Simulation summary

r2SCAN meta-GGA gives Nb9Pt4Ge in I4/mcm a width of the energy range where the principal components of Re ε differ in sign of 0.00 eV and an average interband ε₂ between 800 and 2500 nm of 65. r2SCAN+rVV10 predicts that TcBr₂ in C2/m has a b-axis electron effective mass of 0.43 m0, an electron effective mass at 8° from the normal to the bc plane of 0.89 m0 and an electron effective mass along a direction 8° from [001] of 1.5 m0. r2SCAN+U+rVV10 predicts that Mn₅NiO₁₂ in C2/m has a total magnetic moment per atom of 0.8 μ_B/atom. PBEsol+SOC predicts that the (100) surface plane of Al₃CoRu₂ in P4/nmm (4.1 Å film) has a WF of 4.7 eV. r2SCAN meta-GGA gives LaSH in P-6m2 a theoretical energy band gap of 2.4 eV. r2SCAN meta-GGA gives Zn₄Cu₂Sr₃ in C2/m a real relative permittivity (n² − k²) at 633 nm of -10 and an imaginary part of the dielectric function at 633 nm of 11. r2SCAN+U predicts that V₃Pb₅O₁₃ in P-1 has a compression modulus of 59 GPa. r2SCAN+rVV10 predicts that P6₃mc gallium nitride (10-10) on a P2₁ ditellurium pentoxide (001) substrate has a separation work of 1.24 J/m^2, a d_min (film–substrate) of 1.88 Å and an interface dipole Δ of -0.558 eV. DFT (PBEsol) predicts that Ga₂PAs in R-3m has a Debye temperature from elastic constants of 370.2 K. r2SCAN meta-GGA predicts that BiSrBaSbO₆ in F-43m has an E_above_hull of 61 meV/atom, an atomization energy per atom of 4.75 eV per atom, a ρ of 6.99 g/cc and a SOC-corrected formation energy of -2.123 eV per atom. DFT (PBEsol) predicts that CsCl-type ReTi has a ρ of 13.26 g/cc, a decomposition energy (negative if stable) of 36 meV/atom and a DOS(EF) of 0.67 per eV per atom. MS2 predicts that In2GaP2Sb in Cm has a theoretical minimum direct band gap of 0.193 eV. r2SCAN+rVV10 predicts that As₂Te₃O₁₁ in P-1 has a single-crystal elastic constant C45 of -8.5 GPa, a single-crystal elastic constant C46 of -9.0 GPa and a single-crystal elastic constant C56 of 12.2 GPa. MS2 predicts that Ga₂AgMg₆ in P-62m (on the lattice of Mg6CuGa2) has a density of states N(E) averaged over approximately EF ± 0.2 eV of 0.354 states/eV per atom. PET-MAD-S 1.6 (machine-learned potential) predicts that pyrite-type ZnO₂ has a softest optical mode frequency at q = 0 (negative if unstable) of 129.2 cm^-1. DFT-LDA gives Al₄Cu₄Mo₃V in I4mm (at 8 GPa) a density of states N(E) averaged over approximately EF ± 0.4 eV of 0.488 states/eV per atom. r2SCAN+rVV10 predicts that C₇H₇N₃O₂ in Pc has a minimum hydrogen–nitrogen bond distance d_min of 1.01 Å, a minimum carbon–hydrogen bond distance d_min of 1.08 Å, a minimum oxygen–nitrogen bond distance d_min of 1.24 Å, a minimum carbon–nitrogen bond distance d_min of 1.30 Å and a closest C–C contact distance of 1.37 Å. Experimentally, PbO (Pbcm) has a band gap of 2.8 eV (massicot (β), approximate value). r2SCAN+rVV10 predicts that beta-PbO in Pbcm has a theoretical energy band gap of 2.4 eV. r2SCAN meta-GGA gives CrCo2 in Cm (at 12 GPa) (remark: doubtful) a total magnetic moment per atom of 0.5 μ_B/atom. Boltzmann equation in r2SCAN predicts that Mg2GeO4 in Fd-3m (temperature: 150) has an average κL at 150 K (BTE, r2SCAN) of 104.27 W/m·K, a lattice thermal conductivity along the least conductive direction at 150 K (BTE, r2SCAN) of 104.27 W/m·K, a κL,max/κL,min at 150 K (r2SCAN, BTE) of 1.00, an average phonon linewidth-to-frequency ratio at 150 K from the Boltzmann transport equation with r2SCAN of 0.24 % and a relative coherence contribution to the lattice thermal conductivity at 150 K (BTE, r2SCAN) of 0.52 %. r2SCAN+rVV10 gives C₁₅H₁₄CoN₂O₄ in P-1 a compression modulus of 21 GPa. r2SCAN+rVV10 gives CaOHCl in P3m1 an ab-plane hole mass of 1.5 m0 and a hole eff. mass (c direction) of 3.8 m0. r2SCAN meta-GGA gives PdRhGe₂ in P2₁/m a rigidity modulus of 58.8 GPa, a Young's modulus of 157 GPa, a Poisson's ratio ν of 0.33, a ρ of 9.43 g/cc, a bulk modulus under hydrostatic loading of 152 GPa and a universal elastic anisotropy index of 1.9. HSE06 hybrid DFT predicts that a neutral Au-on-Pd antisite in Pd2Au in I4/mmm (27-atom cell, Pd-rich) (remark: doubtful: it includes the strain energy of another functional's geometry) has a defect formation enthalpy ΔHf of 0.1 eV.